Simulation summary

triclinic C14N2H6SeO (No. 1) by r²SCAN+D4 => formation energy per atom -0.02 eV/atom
tetragonal Co1 Ge1 Ni1 (No. 107) by DFT-PBEsol (remark: doubtful) => net spin moment 0.11 μ_B/atom
monoclinic Cl12 Hg2 K1 Np3 (No. 12) by r²SCAN+U => occupied Np 5f band center relative to the valence band maximum -1.90 eV, Cl 3p electron count per atom (filled states) 5.3, occupied Cl 3p band center relative to the valence band maximum -3.18 eV
CsAuHg (P21/c) by DFT (r2SCAN) => atomic volume 35.2 A^3/atom
tetragonal Al2 Li1 Na1 Se4 (No. 121), using the LiAgAl2Se4 cell parameters by hybrid DFT (HSE06) (remark: doubtful) => harmonic average of the effective mass of holes over crystal directions 1.235 m_e
trigonal Br3 In1 K1 (No. 147), point defect H_i by r²SCAN+rVV10 with HSE06 band edges => E(+1/0) - E_VBM 2.19 eV, E_CBM - E(+1/0) 1.13 eV, E(0/-1) - E_VBM 2.27 eV, E_CBM - E(0/-1) 1.06 eV
54La2O3–24Y2O3–22Al2O3 glass (mol%) by r²SCAN+rVV10 (remark: a learned potential made the glass) => harmonic phonon specific heat at 100 K 0.184 J g⁻¹ K⁻¹, harmonic phonon specific heat at 150 K 0.266 J g⁻¹ K⁻¹, harmonic phonon specific heat at 200 K 0.325 J g⁻¹ K⁻¹, harmonic phonon specific heat at 250 K 0.366 J g⁻¹ K⁻¹, harmonic phonon specific heat at 300 K 0.395 J g⁻¹ K⁻¹, harmonic phonon specific heat at 400 K 0.432 J g⁻¹ K⁻¹
tetragonal Co2 Mg1 Mn1 (No. 123) by hybrid DFT (HSE06) (remark: doubtful: it relaxed to a cell whose proportions differ from the given one's by over 8%) => K0 67 GPa
CoNi2Cu (R-3m) by DFT (r2SCAN) => net spin moment 0.80 μ_B/atom
rhombohedral Cu2 Mg1 Se2 (No. 166), (11-20) slab, 15.7 Å thick film by PBEsol+D3 => E_vac − E_CBM 4.14 eV
trigonal Br6 Pb1 Rb1 Tl1 (No. 149) by r²SCAN + SOC => r²SCAN bandgap including SOC 1.52 eV
zinc blende gallium(III) antimonide (No. 216), Zn_Ga–V_Ga center by hybrid DFT (HSE06) => total spin moment for q = -3 1 μB, total spin moment for q = -4 0 μB
InTaSe2 (P-6m2) by DFT (r2SCAN) => DOS(EF) (with SOC) 0.37 per eV per atom
monoclinic Al1 Cu1 Se3 Sr1 (No. 11) by DFT (r2SCAN) => stiffness coefficient c46 1.6 GPa
CaYCuSeS2 (Cmcm), holes by r²SCAN + SOC => thermoelectric power (TEP) at 300 K with doping of 1e+18 per cubic centimetre 584 uV/K, thermoelectric power (TEP) at 300 K with doping of 1e+19 per cubic centimetre 388 uV/K, thermoelectric power (TEP) at 300 K with doping of 1e+20 per cubic centimetre 210 uV/K, thermoelectric power (TEP) at 300 K with doping of 1e+21 per cubic centimetre 68 uV/K
cubic Al1 Mg3 Ni2 (No. 227) by DFT (r2SCAN) => formation energy per atom -0.32 eV/atom
tetragonal Be2 Co3 Cu4 Pd1 (No. 123) by DFT (r2SCAN) => atomic volume 10.7 A^3/atom
tetragonal Ge2 Pd2 Yb1 (No. 139), (101) slab, terminated by half a plane of Yb over Pd by DFT (r2SCAN) => average surface stress (fxx + fyy)/2 (positive in tension) 0.6 N/m
α-Ba2ZrF8 by r²SCAN shifted to the HSE06 gap => zero-frequency electronic refractive index 1.57, ion-clamped dielectric constant 2.47, refractive index at a wavelength of 589 nm 1.58, static electronic birefringence 0.016, Δn(589 nm) 0.017, νd 90
Co2NiCuAl4 (Pmm2) by hybrid DFT (HSE06) => lowest optical phonon frequency at Γ (imaginary shown as negative) 71.61 cm-1
monoclinic Be1 H3 Na1 (No. 14) by DFT (r2SCAN) => average atomic basin volume of sodium from Bader analysis 9.9 Å^3, average atomic basin volume of beryllium from Bader analysis 2.1 Å^3, average atomic basin volume of hydrogen from Bader analysis 13.9 Å^3
Zr67Y33 glass by DFT (r2SCAN) (remark: a learned potential made the glass; some cells are partly ordered) => electrical resistivity at 300 K from the Kubo-Greenwood formula 189 μΩ cm
orthorhombic B7 Ho3 W1 (No. 63) by DFT (r2SCAN) => reflectivity (450 nm) 42 %, reflectivity (550 nm) 42 %, reflectivity (633 nm) 41 %, reflectivity (650 nm) 41 %
C15 GdFe2 (Fd-3m) by DFT (r2SCAN) => magnetic moment at the Gd site 7.62 μB, magnetic moment at the Fe site -2.64 μB